With hybrid DFT (HSE06), we obtain for Sn3PbGe2Si2 [C2] (remark: doubtful: it includes the strain energy of another functional's geometry) an enthalpy of mixing ΔH_mix from the I212121 end members Sn2GeSi and Pb2GeSi of 1.615 meV per atom.